First-principles data

Crystal, Space group, Case, Functional, Remark, Result, observed
K3Cu2InF9, "C2/m, monoclinic", -, r2SCAN+U, -, site moments (Cu) 0.42 μB, -
Ta2GaC MAX phase, P63/mmc, -, HSEsol, -, lowest optical phonon at the zone centre (negative if imaginary) 65.67 cm⁻¹, -
LiNpSb2O8, "Cmmm, orthorhombic", -, r2SCAN+U, -, volume 12.6 Å³ per atom, -
MoPt, "P2_1/m, monoclinic", -, MS-PBEl, doubtful, mean Fermi velocity 4.237 10⁵ m/s, -
IrNi5, "P-62m, hexagonal", at a pressure of 16 GPa, vdW-DF-cx, -, magnetic moment 0.51 μB per atom, -
PtInSb, "F-43m, cubic", -, r2SCAN+rVV10, -, volume 22.4 Å³ per atom, -
D022 Pd3In, -, -, r2SCAN+SOC, -, density of states within about 0.4 eV of the Fermi level 0.483 states/eV per atom, -
LaYTe3, "Fddd, orthorhombic", carriers: holes, "HSE06 with spin-orbit coupling where it matters, at 300 K", -, density-of-states mass of the holes in HSE06 0.42 mₑ, -
Ca3Ni4B4N3, "I4/mmm, tetragonal", -, r2SCAN, -, mean Bader basin volume (Ca) 11.5 Å³; mean Bader basin volume (Ni) 12.4 Å³; mean Bader basin volume (B) 6.5 Å³; mean Bader basin volume (N) 15.3 Å³, -
CsRb2BiI6, "R3, rhombohedral", -, r2SCAN+rVV10, -, quadrupole coupling size (Bi) 5.69 MHz; highest NQR line (Bi) 0.948 MHz, -
La4AuBr5, "C2/m, monoclinic", -, r2SCAN+rVV10, -, "electrons per atom (filled shells, Br 4p) 5.3; band centre from the Fermi level (filled shells, Br 4p) -5.32 eV", -
WMoIrRh, Pmmm, -, r2SCAN, -, formation energy -0.25 eV per atom, -
CsK(ClO4)2, R-3m, holes, HSE06 with spin–orbit coupling, "The holes are so heavy that they may hop rather than move in bands, which the calculation assumes", Seebeck coefficient at 300 K (doping 1e+18 per cm³) 838 μV/K; Seebeck coefficient at 300 K (doping 1e+19 per cm³) 640 μV/K; Seebeck coefficient at 300 K (doping 1e+20 per cm³) 442 μV/K; Seebeck coefficient at 300 K (doping 1e+21 per cm³) 245 μV/K, -
minium (red lead), -, uniaxial [110] strain of -3.6%, HSE06, -, calculated band gap 2.00 eV, unstrained Pb3O4 (P42/mbc): band gap 2.1 eV (diffuse reflectance spectroscopy)
Bi2SnO4, P1, -, r2SCAN+rVV10, -, volume 17.4 Å³ per atom, -
Os(0001) on Sc2O3(110) (bixbyite structure), -, -, r2SCAN+rVV10, this method failed a lab check: a work of adhesion's change between two substrates, work of separation 1.62 J/m²; work of adhesion (at most twice the metal's surface energy) 1.62 J/m²; contact angle 124 degrees, -
Y2Cu2In3, "C2/m, monoclinic", -, r2SCAN, -, states at the Fermi level 0.35 per eV per atom, -
CsCaMnCl6, "C2, monoclinic", -, r2SCAN+U+rVV10, -, magnetic moment 0.44 μB per atom, -
CsNiRhBr6, "P312, trigonal", -, r2SCAN+U+rVV10 shifted to the HSE06 gap, -, refractive index at long wavelengths 1.99; electronic permittivity 3.94; refractive index at 589 nm 2.09; birefringence at long wavelengths 0.079; birefringence at 589 nm 0.118; Abbe number 10, -
F in place of O at the interface of Au(001) on β-Ga2O3(100), -, 2.83×10¹⁴ per cm², HSE06, a lone dopant may differ; an idealized interface; the same calculation in r2SCAN failed its lab check on Si and Ge, electron barrier 0.36 eV; hole barrier 3.82 eV, -
Ti3WN6, "Ia-3, cubic", -, r2SCAN, -, magnetic moment 0.00 μB per atom, -
aluminum monotelluride (AlTe), "R3m, rhombohedral", -, r2SCAN+rVV10, -, energy above hull 2 meV/atom; cohesive energy 3.56 eV/atom; density 4.10 g/cm³; formation energy with spin-orbit coupling -0.431 eV/atom, -
Cs3RbNa2P2, "P3m1, trigonal", -, HSE06, doubtful: it relaxed to a cell whose proportions differ from the given one's by over 8%, calculated smallest direct gap 0.782 eV, -
BiInS, "C2/m, monoclinic", n-type carriers, r2SCAN with spin–orbit coupling, "The undoped crystal's own electrons and holes change the coefficient by 10 μV/K or more up to 10¹⁸ per cm³ at 600 K and up to 10¹⁹ at 900 K, and the second set's often at heavier doping and lower temperature too. Those values hang on the gap, and on giving electrons and holes the same relaxation time. r2SCAN usually makes a gap too narrow. HSE06 gives these bands a gap of 0.41 eV", highest power factor over relaxation time (300 K) 4.0 ×10¹⁰ W/(m K² s); highest power factor over relaxation time (600 K) 17 ×10¹⁰ W/(m K² s); highest power factor over relaxation time (900 K) 35 ×10¹⁰ W/(m K² s), -
TaMoC, "P4/nmm, tetragonal", -, r2SCAN, -, superconducting gap 2.8 meV; gap spread 35 %; London penetration depth 48 nm; coherence length 18 nm; Sommerfeld coefficient with phonon enhancement 9.4 mJ/(K² mol of formula units); states of both spins at Fermi level 0.61 per eV per atom, -
CsRb2TcCl8, "P2/m, monoclinic", -, r2SCAN+rVV10, -, energy above hull 63 meV/atom; cohesive energy 3.31 eV/atom; density 3.28 g/cm³, -
Ca5MgZn4, "P4/mmm, tetragonal", -, r2SCAN, -, shear modulus 22.8 GPa; Young's modulus 55.7 GPa; Poisson ratio 0.22; density 3.14 g/cm³; hydrostatic bulk modulus 33.8 GPa; universal anisotropy index 0.94, -
LaAgO2, "R-3m, rhombohedral", -, r2SCANh, -, calculated least direct gap 3.82 eV; density 7.38 g/cm³, -
tungsten sulfoselenide (WSeS), "P-3m1, trigonal", p-type transport, HSE06 with spin–orbit coupling, -, Seebeck coefficient at 600 K (doping 1e+18 per cm³) 539 μV/K; Seebeck coefficient at 600 K (doping 1e+19 per cm³) 342 μV/K; Seebeck coefficient at 600 K (doping 1e+20 per cm³) 159 μV/K; Seebeck coefficient at 600 K (doping 1e+21 per cm³) 63 μV/K, -
Ag2ZnF4, "I4/mmm, tetragonal", -, HSE06, -, volume 14.3 Å³ per atom, -
Rh4IrAl5, P4/mmm, -, r2SCAN, -, shear modulus 119 GPa; Young's modulus 303 GPa; Poisson ratio 0.27; density 9.26 g/cm³; hydrostatic bulk modulus 223 GPa; universal anisotropy index 0.03, -
Mg3MnPd4, "P4/mmm, tetragonal", -, r2SCAN, -, field gradient Vzz (Mn) -1.66 ×10²¹ V/m²; field gradient's asymmetry (Mn) 0.15; quadrupole coupling size (Mn) 13.2 MHz; highest NQR line (Mn) 3.95 MHz; field gradient Vzz (Pd) 3.57 ×10²¹ V/m²; field gradient's asymmetry (Pd) 0.59, -